Computed values

Mn₂FeSn [Imm2] | r2SCAN | largest local spin moment inside an integration sphere: 3.73 Bohr magnetons
(112)-oriented Tl₃B₃S₁₀ surface [P1̄], terminated by 2 S over 2 S and S | r2SCAN | scalar surface stress ½ Tr f (positive if tensile): 0.1 N/m
(010)-oriented Sr₂CaAu surface [Pnma], 10.3 Å thick film | PBEsol | DOS within ~0.2 eV of E_F: 0.933 states/eV per atom
IrPt₅Pd₄Si₅ [C2], far configuration | MACE-MPA-0 (machine-learned potential) (remark: doubtful: the cells may differ in a second way, such as a distortion that only some of them made, so their differences needn't come from the stated change) | pairwise interaction energy ΔE_int (positive = repulsive): 0.034 eV
CaMgSb₂ [Pnma] | r2SCAN+rVV10 | CIELAB lightness L*: 67 | CIELAB a* (+ red, − green): 5 | CIELAB b*: -7 | C* (CIELAB color): 9
TiMo₃B₈ [Pm] | r2SCAN | modulus of rigidity (G): 207 GPa | E: 506 GPa
Sc₂TeO₆ [P4₂/mnm] | HSE06 | computed band gap E_g: 4.35 eV
AgPt₂Zn [I4̄m2] | HSE06 | ΔH_f: -0.25 eV atom⁻¹